Simulation summary

FeCo7 (P4/mmm, tetragonal) by r2SCAN meta-GGA => absorptive part of the interband relative permittivity at 0.5 eV 55, absorptive part of the interband relative permittivity at 0.75 eV 38, absorptive part of the interband relative permittivity at 1 eV 26, absorptive part of the interband relative permittivity at 1.25 eV 25, absorptive part of the interband relative permittivity at 1.5 eV 22, absorptive part of the interband relative permittivity at 2 eV 22